AgTi3N (space group Pm-3m) by DFT (r2SCAN) -> convex hull distance ΔE_hull 30 meV atom⁻¹, cohesive energy 5.21 eV per atom, DOS at the Fermi level 0.49 per eV per atom, band value of the electronic specific heat coefficient 5.80 mJ/(mol K²), density ρ 6.24 g/cm³
Ni3W3C (space group Fd-3m) by DFT (r2SCAN) -> convex hull distance ΔE_hull 75 meV atom⁻¹, cohesive energy 6.51 eV per atom, DOS at the Fermi level 0.86 per eV per atom, band value of the electronic specific heat coefficient 14.14 mJ/(mol K²), density ρ 14.73 g/cm³, E_form (SOC) -0.004 eV per atom
PtBi3Te (space group P21/m) by r2SCAN+rVV10 -> convex hull distance ΔE_hull 103 meV atom⁻¹, cohesive energy 3.41 eV per atom, DOS at the Fermi level 0.29 per eV per atom, band value of the electronic specific heat coefficient 3.45 mJ/(mol K²), density ρ 10.86 g/cm³, E_form (SOC) -0.089 eV per atom
Sn2InPt9 (space group P4/mmm) by DFT (r2SCAN) -> convex hull distance ΔE_hull 0.0 meV atom⁻¹, cohesive energy 5.42 eV per atom, DOS at the Fermi level 0.42 per eV per atom, band value of the electronic specific heat coefficient 11.9 mJ/(mol K²), density ρ 17.95 g/cm³, E_form (SOC) -0.383 eV per atom
La3Ge4 (space group Cmcm) by DFT (r2SCAN) -> convex hull distance ΔE_hull 29 meV atom⁻¹, cohesive energy 4.76 eV per atom, DOS at the Fermi level 0.42 per eV per atom, band value of the electronic specific heat coefficient 6.93 mJ/(mol K²), density ρ 6.49 g/cm³
Ba3Cd2As4 (space group C2/m) by r2SCAN+rVV10 -> convex hull distance ΔE_hull 0.0 meV atom⁻¹, cohesive energy 3.46 eV per atom, DOS at the Fermi level 0.08 per eV per atom, band value of the electronic specific heat coefficient 1.80 mJ/(mol K²), density ρ 5.87 g/cm³
NbWS4 (space group Pm) by r2SCAN+rVV10 -> convex hull distance ΔE_hull 14 meV atom⁻¹, cohesive energy 5.64 eV per atom, DOS at the Fermi level 0.36 per eV per atom, band value of the electronic specific heat coefficient 5.10 mJ/(mol K²), density ρ 6.00 g/cm³, E_form (SOC) -1.048 eV per atom
HfMnTlS3 (space group Cmcm) by DFT (r2SCAN) -> convex hull distance ΔE_hull 70 meV atom⁻¹, cohesive energy 4.63 eV per atom, DOS at the Fermi level 0.26 per eV per atom, band value of the electronic specific heat coefficient 3.72 mJ/(mol K²), density ρ 6.71 g/cm³, E_form (SOC) -1.184 eV per atom